Simulation summary

Crystal	Space group	Theory	Remark	Result
Tl3BiO3	R3	r²SCAN	-	unit cell volume (hexagonal axes, 21 atoms) 502.7 Å³; volume per atom 23.94 Å³
AgInSnTe3Se	P1	PBE0-1/3	-	volume of the conventional unit cell 234.3 Å³; number of formula units Z 1
AgCd2GaO4	P2/m	MACE-MPA-0 (machine-learned potential)	-	conventional cell volume 104.2 Å³; number of formula units Z 1; volume per atom 13.02 Å³
VPd3Au2	Cmmm	BEEF-vdW	not the ground state	volume of the unit cell (12 atoms) 196.5 Å³
2H-molybdenum(IV) telluride	-	rev-vdW-DF2	-	unit cell volume 152.1 Å³; number of formula units Z 2
Sr2Ga2O5	Immm	r²SCAN	-	volume of the conventional unit cell 375.0 Å³; number of atoms in the cell 18; volume per atom 20.84 Å³
sodium lanthanum disulfide (NaLaS2)	P6_3mc	r2SCAN+rVV10	-	volume of the unit cell (Z = 2) 204.7 Å³; volume per atom 25.59 Å³
Ti4PdHg	P4/mmm	GGA-PBEsol	-	volume of the conventional unit cell 99.65 Å³; number of formula units Z 1
TaVO5	Pnma	r²SCAN	-	unit cell volume 460.6 Å³; number of atoms in the cell 28
Be31InTe32	P-43m	r²SCAN	-	conventional cell volume (64 atoms) 1483 Å³
yttrium tritelluride (YTe3)	Cmcm	GGA-PBEsol	-	volume of the conventional unit cell 466.1 Å³; number of formula units Z 4
Sn2BiNbO6	Amm2	AM05	-	cell volume V (Z = 2) 340.4 Å³
Ca3LaRh4Sn8	Cm	HISS	-	volume of the conventional unit cell 707.9 Å³; number of atoms in the cell 32; volume per atom 22.12 Å³
BaGa3Sn2	P-3m1	r²SCAN	-	volume of the unit cell 157.2 Å³; number of atoms in the cell 6
Ba2Mg3Sn2	Cmcm	r²SCAN	-	unit cell volume (Z = 4) 918.7 Å³; volume per atom 32.81 Å³
Ag6SnSb	Pmm2	GGA-PBE	-	unit cell volume 157.1 Å³; number of atoms in the cell 8
Ru3RhCo2Al6	Cmmm	GGA-PBEsol	-	volume of the unit cell 303.9 Å³; number of formula units Z 2; volume per atom 12.66 Å³
Sc2MgCu3	P-3m1	r²SCAN	-	unit cell volume 196.2 Å³; number of formula units Z 2; volume per atom 16.35 Å³
Na2SrSiS4	P-42_1m	GGA-PBEsol	-	cell volume (16 atoms) 434.5 Å³; volume per atom 27.16 Å³
MgNpRuO6	P2_1	r²SCAN	-	volume of the conventional unit cell (Z = 4) 432.4 Å³
Pt4S3Se4Te	Pm	PBE+D3(BJ)	-	unit cell volume 232.1 Å³; number of atoms in the cell 12; volume per atom 19.34 Å³
Ni7AuSn8	P-3m1	SevenNet-0 (machine-learned potential)	-	unit cell volume (Z = 1) 291.8 Å³; volume per atom 18.24 Å³
LaY2AlO6	P3m1	GGA-PBEsol	-	unit-cell volume 128.4 Å³; number of atoms in the cell 10; volume per atom 12.84 Å³
Hf5NbC6	C2/m	PET-MAD-S 1.6 (machine-learned potential)	-	unit-cell volume 293.5 Å³; number of atoms in the cell 24